Within SevenNet-l3i5 (machine-learned potential), Y$_{4}$NiGa$_{3}$ (Imm2, No. 44) is found to have a volume of 23.3 Å³/atom. LuMoO$_{3}$ (P6$_{3}$22, No. 182) was studied in DFT-r2SCAN, where its volume equals 12.9 Å³/atom.